| Formula | Space group | Method | Result |
|---|---|---|---|
| Cd5STe4 | R3m | PBEsol | unit cell volume (hexagonal axes) 971.5 Å³; number of atoms in the cell 30 |
| LaPdGa6 | P4/mmm | PET-OMAD-S (machine-learned potential) | unit cell volume (Z = 1) 149.2 Å³ |
| triclinic Fr₂PS₅ | P-1 | r2SCAN+rVV10 | unit cell volume (16 atoms) 507.2 Å³ |
| Ag12BiAl11Se12S12 | P1 | r2SCANh | unit cell volume (48 atoms) 1119 Å³; volume per atom 23.31 Å³ |